DFT results

compound	space group	system	method	S_298.15 [J/(mol K)]	experiment
LiBeP	P4/nmm	-	PBEsol	52.98	-
rhombohedral Al4C3	R-3m	at 15 GPa	PBEsol	79.10	Al4C3 (R-3m) at ambient pressure: standard entropy 89 J/(mol K) (298 K)
ordered Ta0.5Nb0.5C	P-3m1, No. 164	-	PBEsol	41.00	-
4H-ZnS	-	-	PBEsol	58.88	ZnS (phase not stated): standard entropy 57.7 J/(mol K) (298 K)